Computed values

- 3 µm thick silicon with 1.2 × 10¹⁵ cm⁻³ background doping and S–Ge centers: VASP (PBE, one k-point) energy of the first level with respect to the valence band maximum (VBM) 0.369 eV, E_CBM − E(last level) 0.447 eV